Computed values

formula  symmetry  theory  remark  result
BaSr4PbBi2  I-4m2  r2SCAN  -  net magnetic moment μ 0.00 μ_B/atom
LaRuSi  I4₁md, No. 109  PBE  -  mass per unit volume 6.83 g/cm^3; energy relative to competing phases 185 meV atom⁻¹; cohesive energy 5.78 eV atom⁻¹; density of states at the Fermi energy 1.16 per eV per atom
SrPtSn  Pnma, No. 62  r2SCAN, for the best-conducting or the mean polarisation  above a zero of ε1 at 2.41 eV that is too damped to count  energy of the lowest-lying plasmon mode for the most conducting or the mean polarization 12.36 eV
Y2CI2  R-3m  r2SCAN, of the electrons alone, at long wavelengths  -  n 2.780; linear birefringence 0.605